Simulation summary

Co4Se4Br3Cl (P1, #1) was studied in rVV10 (remark: doubtful: it relaxed to a cell whose proportions differ from the given one's by over 8%), where its incompressibility equals 39 GPa.
Within r2SCAN, LaGeN2 (C2/c) is found to have a formation energy per atom of -0.9 eV/atom.
Within r2SCAN+rVV10, SnRb2SbH (P2_1/m, #11) is found to have an energy above the convex hull of 0.0 meV/atom, a crystal binding energy relative to isolated atoms of 2.47 eV/atom, a density ρ of 3.99 g cm⁻³ and a SOC-corrected formation energy of -0.423 eV/atom.
LiRbTeCl6 (P312, #149) was studied in r2SCAN+rVV10, where its density of states effective mass for electrons equals 3.1 m₀, its conduction band effective density of states Nc at 300 K equals 1.4e+20 cm^-3, its energy of the next conduction band above the lowest one equals 0.22 eV, its effective mass of holes equals 27 m₀, its mdh* equals 28 m₀ and its valence-band effective DOS at 300 K equals 3.7e+21 cm^-3.
the Sb2AsS2(10-1) surface (C2/m, #12) (S-terminated, with Sb beneath, from the bulk band edges) was studied in r2SCAN+rVV10, where its CBM depth below vacuum equals 4.8 eV.
Within r2SCAN+rVV10 shifted to the HSE06 gap, Fr2PdAs2 (Cmcm) is found to have a refractive index along the a axis at 589 nm of 3.17, a b-axis refractive index at 589 nm of 4.18 and a c-axis refractive index at 589 nm of 4.94.
Within r2SCAN, Ba7PtB6O18 (R-3, #148) (T = 600 K) is found to have an upper cut-off frequency enclosing 50% of the integrated spectral thermal conductivity κ(ω) of 38 cm⁻¹ and an upper cut-off frequency enclosing 90% of the integrated spectral thermal conductivity κ(ω) of 108 cm⁻¹.
Within r2SCAN shifted to the HSE06 gap, Rb2N2F (C2/m, #12) is found to have a n(0) of 2.34, a high-frequency dielectric constant of 5.46, a birefringence in the long-wavelength limit of 1.565, a double refraction for 589 nm light of 2.839 and an absorption threshold for vertical transitions at α = 1 μm⁻¹ of 1.64 eV.